{"compound": "monoclinic ScYF6", "space_group": "P21/m", "method": "DFT (r2SCAN)", "unit cell volume [Å³]": 183.8, "number of formula units Z": 2}
{"compound": "orthorhombic ZnBaS2", "space_group": "Cmc21", "method": "r2SCAN+rVV10", "volume of the unit cell (Z = 4) [Å³]": 390.7}